Computed values

compound & space group & theory & migration barrier for interstitial Cu along the easiest path, by HSE06 [eV] \\
\hline
Ag2VO2(PO4) & C2/m & HSE06 (on a learned potential's structures, which DFT didn't relax again where its forces were small, with any size correction from that potential's own relaxations, and in HSE06's lattice) & 0.541 \\